crystal, space group, functional, result
CsLiCd2Br6, C2/c, r²SCAN+rVV10, energy above the ground-state hull 59 meV/atom; cohesive energy Ec 2.75 eV per atom; mass density 4.23 g/cc
Ag2Ni2TeO6, C2/m, r²SCAN+U, energy above the ground-state hull 19 meV/atom; mass density 6.73 g/cc; heat of formation with spin-orbit effects included -0.966 eV per atom